Computed values

At the r2SCAN meta-GGA level, Fr4 O5 Tc1 (I4) shows an absolute local spin moment on Tc including SOC of 0.44 μ_B and a total spin magnetic moment with spin-orbit coupling of 1.00 μB per formula unit.
At the r2SCAN meta-GGA level, Cr1 Gd1 O1 Se2 (C2/m) shows an ω$_p$ of 0.54 eV, an rms electron group velocity at E$_F$ of 1.95 ×10⁵ m/s, a λ × ρ$_0$ of 418 ×10⁻¹⁶ Ω m², an ω$_p$,min of 0.37 eV, a maximum Drude plasma frequency of 0.67 eV and a figure of merit ρλ along the optimal transport axis of 340 ×10⁻¹⁶ Ω m².
At the RPA+ on HSE06's orbitals level, diffusion of interstitial F in carbon (diamond-cubic, charge state +1) (remark: The program warned of excitonic_instability at the lowest form or on the highest hop, so an electronic state may not be the lowest; At the highest saddle the closed shell isn't the lowest electronic state; If the spin changes on the way, to 2 unpaired electrons, the barrier in HSE06 could be as low as 4.49 eV; The program warned of excitonic_instability; not checked against measurements) shows a barrier to long-range migration in 3D of 4.52 eV.
At the r2SCAN meta-GGA level, Sc3PdC4 (Immm) shows a lightness in the CIE L*a*b* color space of 73, an a* (CIELAB colour) of -1, a CIELAB b* of 12 and a chroma in the CIE L*a*b* colour space of 12.
According to r2SCAN with HSE06 band edges, TaC deposited on In$_2$AsP (110) (remark: this method failed a lab check: a barrier's change between two contacts on one III–V crystal; this method failed a lab check: a barrier's change between two nitrides or other such compounds on Si or Ge) has a Schottky barrier height for electrons of -0.22 eV and a Schottky barrier height for holes of 0.98 eV.
At the r2SCAN meta-GGA level, Ta4NiAl (I422) shows a density of 13.78 g/cm3, a formation energy with respect to competing phases of 75 meV per atom, a cohesive energy (E$_{coh}$) of 6.88 eV/atom and a D(E$_F$) of 1.04 per eV per atom.
According to r2SCAN+rVV10 shifted to the HSE06 gap, C11H11N3O6S (Cc) has a RI at 589 nm (vibration direction 28° from a) of 1.75, an index of refraction along b at a wavelength of 589 nm of 1.79 and a refractive index n for 589 nm light polarised at 32° to the c axis of 1.97.
At the r2SCAN shifted to the HSE06 gap level, KAg3Se2 (C2/m) shows a refractive index in the long-wavelength limit of 2.79, an electronic part of the relative permittivity (ε$_{el}$) of 7.81, a n at 589 nm of 2.90, a long-wavelength Δn of 0.186, an optical birefringence at 589 nm of 0.311 and a photon energy at which the direct absorption coefficient reaches 1 μm⁻¹ of 0.89 eV.
According to r2SCAN with spin–orbit coupling, Fe9 Hf2 Zr1 (R-3m) has a total spin magnetisation (μ₀M_spin) of 1.25 T.
At the r2SCAN with spin–orbit coupling level, Sc5CoCu4 (P4/mmm) shows an orbital magnetic moment of cobalt with spins along c of 0.043 μ_B and an orbital moment of Co for a-axis magnetisation of 0.044 μ_B.
At the r2SCAN+rVV10 level, a-Se$_{0.64}$Ge$_{0.24}$Ga$_{0.12}$ (remark: a learned potential made the glass; this method failed its lab check; its conductivities tend to be low) shows a κ$_{AF}$(100 K) of 0.153 W/(m K), a κ$_{AF}$(150 K) of 0.165 W/(m K), a κ$_{AF}$(200 K) of 0.171 W/(m K), a κ$_{AF}$(250 K) of 0.174 W/(m K), a κ$_{AF}$(400 K) of 0.178 W/(m K) and a κ$_{AF}$(500 K) of 0.179 W/(m K).
According to DFT (PBEsol), C3 Ga2 Hf5 (R-3m) (at 12 GPa) has a softest optical mode frequency at q = 0 (negative if unstable) of 53.83 cm⁻¹.
According to r2SCAN meta-GGA, H3 K2 Na1 (P-3m1) has an energy above the convex hull of 31 meV per atom, a cohesive energy (E$_{coh}$) of 1.89 eV/atom and a density of 1.48 g/cm3.
At the r2SCAN meta-GGA level, C1 Si2 Y4 (C2/m) shows a carbon site moment of -0.03 μ_B.
At the r2SCAN with hybrid band edges level, a film of amorphous Y$_{0.6}$Ga$_{0.4}$O$_{0.91}$N$_{0.39}$ on 4H-SiC (remark: a learned potential made the glass; this method failed a lab check: barrier for electrons) shows a CBO (barrier for electrons) of -0.179 eV.
According to r2SCAN+rVV10, Ca2 I1 P1 (R-3m) has an iodine electric field gradient (V$_{zz}$) of 4.42 ×10²¹ V/m², an asymmetry parameter of the electric field gradient at I of 0.00, a magnitude of C$_Q$(I) of 73.5 MHz and a highest I NQR frequency of 22.1 MHz.